We ran PET-MAD-S 1.6 (machine-learned potential) on zinc-blende GaSb in F-43m and found that its cell volume per atom is 28.9 Å³/atom. When ordered Sr0.5Ca0.5Ni2Si in P-6m2 is calculated with r2SCAN, the interband ε2 at 3 eV is 7.1 and the interband ε2 at 5 eV is 4.8. When WTi2Al in P42/mmc is calculated with PET-OMAD-S (machine-learned potential) (remark: without LO-TO splitting), the maximum zone-center phonon frequency (no LO-TO splitting) is 322 cm^-1. We ran r2SCAN+rVV10 on F-43m GaP(110) on Pca21 Bi2MoO6(120), fit 2 and found that its interfacial work of separation is 0.632 J/m^2, its d_min (film–substrate) is 1.57 angstrom and its interface dipole barrier is -0.499 eV. We ran HSE06 with spin–orbit coupling on n-type carriers in Ag2 Ba1 S3 Se1 Sn1 in P1 and found that its 300 K Seebeck coefficient when doped to 1e+18 carriers per cubic centimeter is -340 μV/K, its 300 K Seebeck coefficient when doped to 1e+19 carriers per cubic centimeter is -158 μV/K and its 300 K Seebeck coefficient when doped to 1e+20 carriers per cubic centimeter is -44 μV/K. We ran HSE06 on F on O's site next to a vacancy of Si in HfSiO4 in I41/amd (remark: F_O–v_Si can rearrange into a lower defect) and found that its net spin moment at charge -3 is 0 μ_B. We ran r2SCAN on Al3 Ca2 Ga4 Mg1 in P-4m2 and found that its resistivity–mean free path product along the worst axis is 76.1 ×10⁻¹⁶ Ω m². We ran HSE06 on Rb4ClBr3 in Pm-3m and found that its enthalpy of formation is -1.96 eV atom⁻¹. We ran r2SCAN+rVV10 on At3 Ca1 K1 in Cmcm and found that its calculated smallest valence-to-conduction band separation at the same k-point is 3.36 eV, its calculated band gap including spin-orbit coupling is 2.54 eV and its calculated SOC-corrected minimum direct gap is 2.54 eV. We ran r2SCAN shifted to the HSE06 gap on C1 Li1 N1 S1 in Pnma and found that its RI (long-wavelength limit) is 1.93, its electronic dielectric constant is 3.74, its optical constant n at 589 nm is 1.99, its long-wavelength refractive-index anisotropy is 0.546, its Δn at 589 nm is 0.607 and its Abbe number Vd is 24. When La3Pt7Au2 in R-3m is calculated with r2SCAN, the 400–700 nm absorption cross section per volume of a sphere in water in the small-particle limit is 14 μm²/μm³ and the 700–1350 nm absorption cross section per volume of a sphere in water in the small-particle limit is 4.5 μm²/μm³. When SrBe3O4 in P-62c is calculated with r2SCAN, the Froehlich coupling parameter of the electron polaron is 2.24, the electron polaron binding energy Ep is 165 meV, the e⁻ polaron eff. mass is 0.79 m₀, the dimensionless Fröhlich hole–phonon coupling constant is 4.41, the polaron binding energy for holes is 336 meV and the m_pol (holes) is 6.5 m₀.